Calculated properties

Within rev-vdW-DF2, SrCu in R-3m is found to have a DOS near EF (about ±0.2 eV) of 0.584 states/eV per atom.

PbSiSnSr2 in Pm, no. 6 ((010) plane strained biaxially by +2.4%, remaining dimensions unchanged) was studied in HSE06, where its calculated band-gap energy equals 0.00 eV.

Ge2O7Tl2 in P4_12_12, no. 92 was studied in r2SCAN, where its shear modulus μ equals 41 GPa and its modulus of elasticity equals 111 GPa.

Valence-band holes in AsPSr2Zn in Cmc2_1, no. 36 was studied in r²SCAN + spin-orbit coupling, where its peak relaxation-time-normalized power factor at 300 K with S at least 100 μV K⁻¹ in absolute value equals 3.4 ×10¹⁰ W/(m K² s) and its peak relaxation-time-normalized power factor at 600 K with S at least 100 μV K⁻¹ in absolute value equals 16 ×10¹⁰ W/(m K² s).